First-principles data

[r2SCAN] tetragonal Cs3TlF6 (I4/mmm, tetragonal): distance to the convex hull = 66 meV per atom, atomization energy per atom = 3.52 eV atom⁻¹, volumetric mass density = 4.87 g/cm^3, formation energy E_f calculated with spin–orbit coupling (SOC) = -2.571 eV atom⁻¹
[r²SCAN+U] Sr3Ti5O12 (C2/c): distance to the convex hull = 31 meV per atom, volumetric mass density = 4.29 g/cm^3
[r²SCAN+rVV10] ScPSe3S (P-1): distance to the convex hull = 8 meV per atom, atomization energy per atom = 4.07 eV atom⁻¹, volumetric mass density = 3.89 g/cm^3
[r2SCAN] triclinic Rb2HgAcF8 (P-1, triclinic): distance to the convex hull = 59 meV per atom, atomization energy per atom = 3.96 eV atom⁻¹, volumetric mass density = 5.57 g/cm^3, formation energy E_f calculated with spin–orbit coupling (SOC) = -2.923 eV atom⁻¹
[r²SCAN+rVV10] triclinic C22H24CuN6O10 (P-1, triclinic): distance to the convex hull = 180 meV per atom, atomization energy per atom = 4.95 eV atom⁻¹, volumetric mass density = 1.68 g/cm^3
[r²SCAN+rVV10] tetragonal CsBrCl (I4/mmm, tetragonal): distance to the convex hull = 25 meV per atom, atomization energy per atom = 2.76 eV atom⁻¹, volumetric mass density = 3.46 g/cm^3
[r2SCAN] tetragonal Zr2Pd2GaBi (I-42d, tetragonal): distance to the convex hull = 0.0 meV per atom, atomization energy per atom = 4.83 eV atom⁻¹, volumetric mass density = 8.85 g/cm^3, formation energy E_f calculated with spin–orbit coupling (SOC) = -0.695 eV atom⁻¹
[r²SCAN+rVV10] rhombohedral Cs3AuS2 (R-3c, rhombohedral): distance to the convex hull = 0.0 meV per atom, atomization energy per atom = 3.18 eV atom⁻¹, volumetric mass density = 4.65 g/cm^3, formation energy E_f calculated with spin–orbit coupling (SOC) = -1.128 eV atom⁻¹
[r2SCAN] rhombohedral MgRh2SnO6 (R3, rhombohedral): distance to the convex hull = 19 meV per atom, atomization energy per atom = 4.88 eV atom⁻¹, volumetric mass density = 6.78 g/cm^3, formation energy E_f calculated with spin–orbit coupling (SOC) = -1.589 eV atom⁻¹
[r²SCAN+rVV10] monoclinic K2Cr2UTe6 (C2/m, monoclinic): distance to the convex hull = 32 meV per atom, atomization energy per atom = 3.61 eV atom⁻¹, volumetric mass density = 5.39 g/cm^3, formation energy E_f calculated with spin–orbit coupling (SOC) = -0.842 eV atom⁻¹
[r²SCAN+U+rVV10] tetragonal Mn2Ti2O5Br2 (I4/mmm, tetragonal): distance to the convex hull = 102 meV per atom, volumetric mass density = 4.23 g/cm^3
[r2SCAN] orthorhombic Na2Li2B2O5 (Cmcm, orthorhombic): distance to the convex hull = 0.0 meV per atom, atomization energy per atom = 5.29 eV atom⁻¹, volumetric mass density = 2.46 g/cm^3
[r²SCAN+rVV10] triclinic C13H23N3O3 (P1, triclinic): distance to the convex hull = 111 meV per atom, atomization energy per atom = 4.50 eV atom⁻¹, volumetric mass density = 1.30 g/cm^3
[r²SCAN+U+rVV10] monoclinic RbTi2Cl7 (P21/m, monoclinic): distance to the convex hull = 0.0 meV per atom, volumetric mass density = 2.80 g/cm^3
[r2SCAN] tetragonal AgMgPO4 (I-4, tetragonal): distance to the convex hull = 38 meV per atom, atomization energy per atom = 4.97 eV atom⁻¹, volumetric mass density = 3.75 g/cm^3
[r²SCAN+U+rVV10] MnAl2I6Br2 (C2/m): distance to the convex hull = 16 meV per atom, volumetric mass density = 3.97 g/cm^3, formation energy E_f calculated with spin–orbit coupling (SOC) = -0.861 eV atom⁻¹